AgSnSbSe3 (P21/m); r²SCAN+rVV10; minimum Ag–Se interatomic distance 2.64 Å; minimum Sb–Se interatomic distance 2.66 Å; minimum Sn–Se interatomic distance 2.89 Å
Mg2NiZn (Fm-3m, no. 225); LDA; lowest q = 0 optical phonon frequency ν_opt (minus sign if imaginary) 104.2 1/cm
Ba2O9Rh3 (I23, no. 197); r²SCAN; electric field gradient Vzz at Ba 23.9 ×10²¹ V/m²; EFG asymmetry parameter η at the Ba site 0.00; magnitude of the Ba quadrupole coupling constant 137 MHz; max. NQR freq. (Ba) 68.3 MHz; electric field gradient Vzz at Rh 6.11 ×10²¹ V/m²; EFG asymmetry parameter η at the Rh site 0.72
AgCu2Se4V (P-42m, no. 111); r²SCAN; largest longitudinal component of the piezoelectric stress tensor in any direction 0.12 C/m2; highest longitudinal piezoelectric charge constant d 4.9 pC/N; largest shear piezoelectric modulus d 9.3 pC/N; magnitude of the hydrostatic piezoelectric coefficient dh 0.0 pC/N; maximum longitudinal piezoelectric voltage coefficient 72.0 mV m/N; square of the maximum thickness-mode electromechanical coupling factor 0.5 %
Au2Ni3PdTa2 (Ibam, no. 72), Ibam ordering, 50% unlike pairs; PBEsol; E_form -0.23 eV/atom
Ge2Nb3 (P4/mbm, no. 127); r²SCAN; Ge–Ge nearest-neighbor distance 2.57 Å; minimum Nb–Ge interatomic distance 2.62 Å
HfO6Sc2Zn (R3, no. 146); r²SCAN+D3(BJ); lowest q = 0 optical phonon frequency ν_opt (minus sign if imaginary) 114.9 1/cm; mean clamped-ion dielectric constant 4.359; n∞ (orientational average) 2.088; optical birefringence (extraordinary minus ordinary) -0.074
AgCuSc2O4 (P-6m2), at 600 K; r²SCAN; cubic-to-harmonic force ratio in percent at classical thermal displacements 25; percent 4-phonon contribution to τ⁻¹ of heat-carrying phonons 21; off-diagonal contribution to lattice thermal conductivity in percent 5